- Ti2RhPd (P4/mmm, no. 123): r2SCAN bulk elastic modulus 185 GPa